Calculated properties

compound  space group  method  remark  net magnetic moment per formula unit [μB]
Sr2Ag2NiO2Se2  I4/mmm, No. 139  HSE06  other calculations of this phase find no net moment  2.00
Na2Sn2S3  I213  r2SCAN+rVV10  -  0.00
Hg27AsS26  F-43m  HSEsol  -  0.00
La2FeGaO6  P4/mmm  PBEsol  doubtful; another spin order may be lower  2.47
Fe3Co4Si  I4/mmm  PBEsol  -  13.59
chromium cobalt germanide (Cr2CoGe)  F-43m, No. 216  PBEsol  doubtful  1.04
iron oxide (Fe2O3)  R-3c, No. 167  WC  other calculations of this phase find no net moment  2.00
TeO3  C2/c, No. 15  r²SCAN  -  0.00